First-principles data

magnesium vanadium oxide Mg₃V₂O₅ (space group R3m) by r2SCAN+U → unit cell volume (hexagonal axes, Z = 6) 577.2 Å³
InAl₂As₂Sb (space group Cm) by r2SCAN meta-GGA → unit cell volume (Z = 4) 641.4 Å³
RuIrGeSi (space group P4mm) by r2SCAN+SOC → unit cell volume 53.97 Å³, number of atoms in the cell 4, volume per atom 13.49 Å³
zinc beryllium sulfide ZnBeS₂ (space group R3m) by r2SCAN+rVV10 → unit cell volume (hexagonal axes) 202.0 Å³, number of atoms in the cell 12
LiMgIrAl (space group F-43m) by r2SCAN meta-GGA → unit cell volume (16 atoms) 228.5 Å³
rhodium copper antimonide Rh₆Cu₅Sb (space group Cmmm) by r2SCAN meta-GGA → unit cell volume (24 atoms) 320.9 Å³, volume per atom 13.37 Å³
cobalt copper germanide CoCuGe₂ (space group Pmn2₁) by PET-OMat-S (machine-learned potential) → unit cell volume 113.0 Å³, number of formula units Z 2
CS14 (space group R-3m) by r2SCAN+D3(BJ) → unit cell volume (hexagonal axes) 1151 Å³, number of formula units Z 3, volume per atom 25.57 Å³